First-principles data

1. Zn2Si2AsP3 [C2]: DFT (r2SCAN) ε_inf 9.84, ionic dielectric constant ε_ion 1.72, refractive index n 3.14, birefringence 0.025, R (below Eg) 0.267, electronic polarizability αe 27.8 Å³ per formula unit
2. DyCuW2O8 [P-1]: hybrid DFT (HSE06) ε_inf 4.39, refractive index n 2.10, birefringence 0.198, R (below Eg) 0.125, electronic polarizability αe 19.5 Å³ per formula unit
3. SrCa2P2 [P-3m1]: hybrid DFT (HSE06) ε_inf 5.91, refractive index n 2.43, birefringence 0.065, R (below Eg) 0.174, electronic polarizability αe 21.0 Å³ per formula unit
4. matlockite-type lanthanum oxide chloride: DFT (r2SCAN) ε_inf 4.04, ionic dielectric constant ε_ion 11.1, refractive index n 2.01, birefringence 0.059, R (below Eg) 0.113, electronic polarizability αe 7.08 Å³ per formula unit
5. YMnFeO5 [Pbam]: hybrid DFT (HSE06) ε_inf 5.28, refractive index n 2.30, birefringence 0.234, R (below Eg) 0.155, electronic polarizability αe 12.4 Å³ per formula unit
6. Bi4SeS5 [C2/m]: hybrid DFT (HSE06) ε_inf 14.2, refractive index n 3.77, birefringence 0.762, R (below Eg) 0.337, electronic polarizability αe 54.7 Å³ per formula unit
7. MgRhF5 [C2/c]: DFT (r2SCAN) (remark: has imaginary modes) ε_inf 2.76, refractive index n 1.66, birefringence 0.322, R (below Eg) 0.062, electronic polarizability αe 7.94 Å³ per formula unit, frequency of the highest polar LO mode 660 cm⁻¹
8. SrRu2O6 [P63/mcm]: hybrid DFT (HSE06) ε_inf 6.31, refractive index n 2.51, birefringence 0.958, R (below Eg) 0.185, electronic polarizability αe 19.0 Å³ per formula unit
9. Rb3Co(NO3)Cl4 [Pnma]: hybrid DFT (HSE06) ε_inf 2.39, refractive index n 1.54, birefringence 0.042, R (below Eg) 0.046, electronic polarizability αe 22.4 Å³ per formula unit
10. CaIn2O4 [Fd-3m]: hybrid DFT (HSE06) ε_inf 3.51, refractive index n 1.87, birefringence 0.000, R (below Eg) 0.092, electronic polarizability αe 10.9 Å³ per formula unit
11. La3InO6 [Cmc21]: DFT (r2SCAN) ε_inf 4.21, ionic dielectric constant ε_ion 13.5, refractive index n 2.05, birefringence 0.060, R (below Eg) 0.119, electronic polarizability αe 20.3 Å³ per formula unit
12. LaYCu2O2Se2 [P4mm]: DFT (r2SCAN) ε_inf 7.13, ionic dielectric constant ε_ion 12.6, refractive index n 2.67, birefringence 0.216, R (below Eg) 0.207, electronic polarizability αe 22.1 Å³ per formula unit